Computed values

Formula; Space group; System; Method; Remark; Result
HfSi2O6; C222; -; r²SCAN; -; volume 16.8 Å³/atom
Bi3O10P2; P-1; -; r²SCAN; -; "gap slope with pressure 17.7 meV/GPa; theoretical gap slope with log volume -1.21 eV; theoretical least direct gap slope with log volume -1.45 eV; log moment slope with log volume 0.34; hydrostatic bulk modulus 68.3 GPa"
CrV8(100) surface; I4/mmm; slab thickness = 8.8 Å; r²SCAN; -; work function 3.79 eV
W2Ti; P-3m1; -; r²SCAN; -; "shear modulus 86.1 GPa; Young's modulus 231 GPa; Poisson ratio 0.34; density 14.4 g/cm³; hydrostatic bulk modulus 238 GPa; universal anisotropy index 0.06"
IrEu2CaO6; P2_1/c; -; r²SCAN; -; states at Fermi level with spin-orbit coupling 0.82 per eV per atom
In0.9375Ga0.0625As/InAs0.625P0.375 on InAs(001); -; -; HSE06 with spin–orbit coupling; -; "electron barrier from the first layer into the second 0.173 eV; hole barrier from the first layer into the second 0.108 eV; theoretical first layer's gap 0.277 eV; theoretical second layer's gap 0.558 eV"
ZnMgSeS; P1; biaxially strained by -1.2% in the (001) plane; r²SCAN; -; "lowest optical phonon at the zone centre (negative if imaginary) 58.57 cm⁻¹; mean electronic relative permittivity 5.175; long-wavelength refractive index (mean over directions) 2.275"
Ni3Pd3Fe2; Pm; biaxially strained by -0.75% in the (001) plane; LAK; -; net moment 1.16 μB/atom
triclinic WO3; P-1; V on W's site; r2SCAN, against HSE06's band edges; -; "defect's donor level, below the conduction-band bottom 1.78 eV; defect's acceptor level, above the valence-band top 1.19 eV; defect's deepest level, from the nearer band edge 1.19 eV"
Ni5Pd; P-62m; -; MS-B86bl; doubtful: it includes the strain energy of another functional's geometry; energy of formation 0.07 eV/atom
BiLuO4; P2/c; -; r2SCAN with spin–orbit coupling; The undoped crystal's own electrons and holes change the coefficient by 10 μV/K or more up to 10¹⁹ per cm³ at 900 K, and the second set's often at heavier doping and lower temperature too. Those values, of which some even have their sign reversed, hang on the gap, and on giving electrons and holes the same relaxation time. r2SCAN usually makes a gap too narrow. HSE06 gives these bands a gap of 2.06 eV; "undoped conductivity over relaxation time (600 K) 0.0012 ×10¹⁸ per Ω m s; undoped conductivity over relaxation time (900 K) 0.046 ×10¹⁸ per Ω m s"
GdCoSi3; I4mm; -; r²SCAN; -; "unscreened plasma energy of free electrons 3.48 eV; least unscreened plasma energy over polarisations 2.68 eV; lowest plasmon 17.67 eV; sunlight absorbed by an opaque piece 43 %; daylight through a 10 nm film 19 %; width of hyperbolic range 0.00 eV"
Ru3O8; R3; -; r²SCAN; -; "shear modulus 95 GPa; Young's modulus 217 GPa"
NaV3S2O14H6; R-3m; -; r2SCAN+U; -; "electrons per atom (filled shells, V 3d) 3.1; band centre from the valence band top (filled shells, V 3d) -2.14 eV; electrons per atom (filled shells, H 1s) 0.3; band centre from the valence band top (filled shells, H 1s) -7.36 eV; electrons per atom (filled shells, S 3p) 1.2; band centre from the valence band top (filled shells, S 3p) -8.11 eV"
Ir2Ca2Si; C2/c; electrons; HSE06 with spin–orbit coupling; -; "Seebeck coefficient at 600 K (doping 1e+18 per cm³) -8 μV/K; Seebeck coefficient at 600 K (doping 1e+19 per cm³) -8 μV/K; Seebeck coefficient at 600 K (doping 1e+20 per cm³) -8 μV/K; Seebeck coefficient at 600 K (doping 1e+21 per cm³) -4 μV/K"
In2Pd6As; P-62m; -; r²SCAN; -; mean interband ε2 from 800 to 2500 nm 24